DFT results

crystal  space group  case  method  remark  result
GaLiK2F6  Fm-3m, #225  F-site O (O_F), growth conditions giving the lowest defect formation energy  r2SCAN with HSE06 band edges  -  formation energy E_f of the defect with charge +1 for a Fermi level at the top of the valence band 0.09 eV; formation energy E_f of the defect with charge 0 for a Fermi level at the top of the valence band 1.79 eV; formation energy E_f of the defect with charge -1 for a Fermi level at the top of the valence band 6.39 eV
GeSe2  Fdd2  Al on Ge's site, site 8a at 0 0 0, in the growth that favours it most  r2SCAN+rVV10 with HSE06 band edges  further charges may be stable  formation energy E_f of the defect with charge 0 for a Fermi level at the top of the valence band 0.80 eV; formation energy E_f of the defect with charge -1 for a Fermi level at the top of the valence band 1.56 eV
TaCuRb2Se4  Fddd, #70  Cu-site Mg (Mg_Cu), growth conditions giving the lowest defect formation energy  r2SCAN+rVV10 with HSE06 band edges  -  formation energy E_f of the defect with charge +1 for a Fermi level at the top of the valence band -0.21 eV; formation energy E_f of the defect with charge 0 for a Fermi level at the top of the valence band 1.77 eV; formation energy E_f of the defect with charge -1 for a Fermi level at the top of the valence band 4.36 eV
CuYS2  Pnma, #62  S-site N (N_S), 4c site (0.3, 0.25, 0.26), most favorable growth conditions for this defect  r2SCAN with HSE06 band edges  further charges may be stable  formation energy E_f of the defect with charge +1 for a Fermi level at the top of the valence band 3.90 eV; formation energy E_f of the defect with charge -1 for a Fermi level at the top of the valence band 3.18 eV
Ga4CdAs4S  R3m, #160  S-site N (N_S), growth conditions giving the lowest defect formation energy  r2SCAN with HSE06 band edges  -  formation energy E_f of the defect with charge 0 for a Fermi level at the top of the valence band 2.00 eV; formation energy E_f of the defect with charge -1 for a Fermi level at the top of the valence band 2.04 eV
BaAgAs  P63/mmc  La on Ba's site, in the growth that favours it most  r2SCAN+rVV10 with HSE06 band edges  -  formation energy E_f of the defect with charge +1 for a Fermi level at the top of the valence band 0.59 eV; formation energy E_f of the defect with charge 0 for a Fermi level at the top of the valence band 1.28 eV
Pb2NbO2(SeO3)2Cl  P21  neodymium at the lead position, Wyckoff position 2a at (0.31, 0.45, 0.52), chemical potentials most favourable to the defect  r2SCAN with HSE06 band edges  further charges may be stable  formation energy E_f of the defect with charge +1 for a Fermi level at the top of the valence band -1.65 eV
K2NiF4-type Ca2GeO4  -  O-site N (N_O), 4c site (0, 0.5, 0), most favorable growth conditions for this defect  r2SCAN with HSE06 band edges  further charges may be stable  formation energy E_f of the defect with charge +3 for a Fermi level at the top of the valence band -0.39 eV; formation energy E_f of the defect with charge +2 for a Fermi level at the top of the valence band 0.14 eV; formation energy E_f of the defect with charge +1 for a Fermi level at the top of the valence band 1.54 eV; formation energy E_f of the defect with charge 0 for a Fermi level at the top of the valence band 2.84 eV; formation energy E_f of the defect with charge -1 for a Fermi level at the top of the valence band 4.86 eV
GaCdCuS3  Cm, #8  Ga-site Si (Si_Ga), growth conditions giving the lowest defect formation energy  r2SCAN with HSE06 band edges  -  formation energy E_f of the defect with charge +1 for a Fermi level at the top of the valence band -0.15 eV; formation energy E_f of the defect with charge 0 for a Fermi level at the top of the valence band 1.24 eV; formation energy E_f of the defect with charge -1 for a Fermi level at the top of the valence band 3.36 eV
BaAl2Ge2O8  C2/c  Tb on Ba's site, in the growth that favours it most  r2SCAN with HSE06 band edges  -  formation energy E_f of the defect with charge -1 for a Fermi level at the top of the valence band 7.27 eV
CrVO4-type InPO4  Cmcm, #63  O-site Cl (Cl_O), at (0, 0.25, 0.06), Wyckoff 8f, defect E_form minimized over allowed chemical potentials  r2SCAN with HSE06 band edges  -  formation energy E_f of the defect with charge +1 for a Fermi level at the top of the valence band -0.97 eV; formation energy E_f of the defect with charge 0 for a Fermi level at the top of the valence band 2.88 eV; formation energy E_f of the defect with charge -1 for a Fermi level at the top of the valence band 7.18 eV
Ir2CaP2  P3_221, #154  P-site Ge (Ge_P), growth conditions giving the lowest defect formation energy  r2SCAN with HSE06 band edges  -  formation energy E_f of the defect with charge 0 for a Fermi level at the top of the valence band 0.58 eV; formation energy E_f of the defect with charge -1 for a Fermi level at the top of the valence band 0.58 eV
ordered Mg0.25Zn0.75Se  P-43m, #215  Se-site F (F_Se), growth conditions giving the lowest defect formation energy  r2SCAN with HSE06 band edges  -  formation energy E_f of the defect with charge +1 for a Fermi level at the top of the valence band 0.26 eV; formation energy E_f of the defect with charge -1 for a Fermi level at the top of the valence band 4.66 eV
SnZnAg2S4  I-42m, #121  S monovacancy (V_S), growth conditions giving the lowest defect formation energy  r2SCAN with HSE06 band edges  -  formation energy E_f of the defect with charge 0 for a Fermi level at the top of the valence band 1.29 eV
ZnTmCsTe3  Cmcm, #63  Zn-site Al (Al_Zn), growth conditions giving the lowest defect formation energy  r2SCAN+rVV10 with HSE06 band edges  -  formation energy E_f of the defect with charge +1 for a Fermi level at the top of the valence band -0.85 eV; formation energy E_f of the defect with charge -1 for a Fermi level at the top of the valence band 3.00 eV
SrS2  I4/mcm, #140  S monovacancy (V_S), growth conditions giving the lowest defect formation energy  r2SCAN with HSE06 band edges  -  formation energy E_f of the defect with charge 0 for a Fermi level at the top of the valence band 1.26 eV
TaAgO3  R-3c, #167  O self-interstitial (O_i), host decomposition products as atomic reservoirs  r2SCAN with HSE06 band edges  -  formation energy E_f of the defect with charge 0 for a Fermi level at the top of the valence band 2.03 eV; formation energy E_f of the defect with charge -1 for a Fermi level at the top of the valence band 3.55 eV; formation energy E_f of the defect with charge -2 for a Fermi level at the top of the valence band 5.17 eV
Mg2Cd2Te3Se  C2  In on Cd's site, in the growth that favours it most  r2SCAN+rVV10 with HSE06 band edges  further charges may be stable  formation energy E_f of the defect with charge +1 for a Fermi level at the top of the valence band -1.08 eV; formation energy E_f of the defect with charge -1 for a Fermi level at the top of the valence band 3.07 eV
MgCaSi  Pnma, #62  Mg monovacancy (V_Mg), growth conditions giving the lowest defect formation energy  r2SCAN with HSE06 band edges  -  formation energy E_f of the defect with charge 0 for a Fermi level at the top of the valence band 1.60 eV; formation energy E_f of the defect with charge -1 for a Fermi level at the top of the valence band 1.61 eV; formation energy E_f of the defect with charge -2 for a Fermi level at the top of the valence band 1.63 eV
Ag3AuSe2  I4132  F on Se's site, in the growth that favours it most  r2SCAN with HSE06 band edges  -  formation energy E_f of the defect with charge +1 for a Fermi level at the top of the valence band 0.41 eV; formation energy E_f of the defect with charge -1 for a Fermi level at the top of the valence band 1.94 eV
Hf2N2Se  P6_3/mmc, #194  Se monovacancy (V_Se), growth conditions giving the lowest defect formation energy  r2SCAN with HSE06 band edges  further charges may be stable  formation energy E_f of the defect with charge +2 for a Fermi level at the top of the valence band -0.55 eV; formation energy E_f of the defect with charge +1 for a Fermi level at the top of the valence band 0.53 eV; formation energy E_f of the defect with charge 0 for a Fermi level at the top of the valence band 1.97 eV
hexagonal Ga2S3  -  Ga-site Zn (Zn_Ga), 6a site (0.01, 0.33, 0), most favorable growth conditions for the defect  r2SCAN with HSE06 band edges  further charges may be stable  formation energy E_f of the defect with charge 0 for a Fermi level at the top of the valence band 0.97 eV; formation energy E_f of the defect with charge -1 for a Fermi level at the top of the valence band 1.76 eV
ordered CdTe0.25Se0.75  R3m, #160  Se on the Te site (Se_Te), growth conditions giving the lowest defect formation energy  r2SCAN+rVV10 with HSE06 band edges  Its formation energy is below zero at every Fermi level, so either the crystal takes up this defect in bulk, or a competing phase that would limit it isn't listed  formation energy E_f of the defect with charge +1 for a Fermi level at the top of the valence band 0.34 eV; formation energy E_f of the defect with charge 0 for a Fermi level at the top of the valence band -0.13 eV
Bi2Ca2Se5  P-3m1, #164  Ca-site Er (Er_Ca), growth conditions giving the lowest defect formation energy  r2SCAN+rVV10 with HSE06 band edges  -  formation energy E_f of the defect with charge +1 for a Fermi level at the top of the valence band -0.79 eV; formation energy E_f of the defect with charge 0 for a Fermi level at the top of the valence band 0.65 eV